- L12 YPd3 in Pm-3m: r2SCAN rms displacement along one axis at 0 K (Y) 0.038 Å, rms displacement along one axis at 0 K (Pd) 0.038 Å
- monoclinic Sn₄Ag₂Ca₃ in C2/m: r2SCAN states at Fermi level with spin-orbit coupling 0.37 per eV per atom
- rhombohedral Co₈NbZr₃ in R3m: r²SCAN with spin–orbit coupling orbital moments (spins along c, Nb) -0.011 μB
- triclinic C₁₆H₁₁N₄O₃Re in P1̄: r²SCAN+rVV10 energy above hull 215 meV/atom, cohesive energy 5.44 eV/atom, density 2.24 g/cm³, formation energy with spin-orbit coupling -0.160 eV/atom
- Y3CBi in Cmmm: r2SCAN bulk modulus 71 GPa
- orthorhombic Ba₅P₂O₂ in Ima2: r²SCAN+rVV10 gap slope with pressure 30.7 meV/GPa, computed gap slope with log volume -1.37 eV, computed least direct gap slope with log volume -1.46 eV, hydrostatic bulk modulus 44.6 GPa
- tetragonal ZnCs₂F₅ in P4/mmm: r2SCAN (remark: doubtful: the average over energy may be far from the value at the Fermi level itself, and can even change the other way) density of states within about 0.2 eV of the Fermi level 0.866 states/eV per atom
- orthorhombic PdGdGe in Pmmn: r2SCAN energy of formation -1.0 eV per atom
- tetragonal Pa₄MgO₁₀ in I4/m: r2SCAN mean phonon frequency 288 cm-1, Debye temperature of the mean phonon frequency 553 K, widest phonon gap 0 cm-1, zero point energy 53.6 meV/atom, isochoric specific heat at 298 K 0.281 J/(g K)
- orthorhombic ZrCuNaTeSe₂ in Cmcm: r2SCAN states at Fermi level with spin-orbit coupling 0.07 per eV per atom
- triclinic Zn₇AlS₅Te₃ in P1, dopants close together: PBEsol lattice constant a 7.934 Å, lattice constant b 7.901 Å, lattice constant c 13.75 Å, shortest distance between the two Al atoms 2.635 Å
- tetragonal Al₂Co₃V in P4/mmm: PBEsol+SOC net moment 0.4 μB per atom
- hexagonal NiCo₄Fe in P6/mmm: rVV10 lowest optical phonon at the zone centre (negative if imaginary) -52.92 cm⁻¹
- monoclinic aluminum orthotantalate in C2/m, chlorine at the oxygen position, on the 4i (0.14, 0, 0.03) site: HSE06 transition level above valence band (+1/0) 4.77 eV, transition level below conduction band (+1/0) 0.97 eV
- HfCuSiAs in P4/nmm: r²SCAN with spin–orbit coupling (remark: The undoped crystal's own electrons and holes change the coefficient by 10 μV/K or more up to 10²¹ per cm³ at 300 K, up to 10²¹ at 600 K and up to 10²¹ at 900 K, and the second set's often at heavier doping and lower temperature too. Those values, of which some even have their sign reversed, hang on the overlap, and on giving electrons and holes the same relaxation time. r2SCAN can close a real gap) undoped Seebeck coefficient (300 K) -6 μV/K, undoped Seebeck coefficient (600 K) -14 μV/K, undoped Seebeck coefficient (900 K) -18 μV/K
- A15 IrMo₃: r2SCAN (remark: has imaginary modes) most imaginary phonon frequency -47 cm-1, highest phonon frequency 272 cm-1